Simulation summary

With r²SCAN, we obtain for a GaCoZr(10-10) slab [P-62m, #189] (a half layer of GaCoZr termination above Ga) a surface relaxation Δz of the outer Ga atoms (relative to the slab center, outward positive) of 0.12 angstrom, a surface relaxation Δz of the outer Co atoms (relative to the slab center, outward positive) of -0.16 angstrom and a surface relaxation Δz of the outer Zr atoms (relative to the slab center, outward positive) of -0.26 angstrom.
With r²SCAN, we obtain for an In3Pt2PdSc3(10-10) slab [P-62m, #189] (a half layer of ScPdIn termination above In) a surface relaxation Δz of the outer Sc atoms (relative to the slab center, outward positive) of -0.47 angstrom, a surface relaxation Δz of the outer Pd atoms (relative to the slab center, outward positive) of -0.19 angstrom and a surface relaxation Δz of the outer In atoms (relative to the slab center, outward positive) of 0.23 angstrom.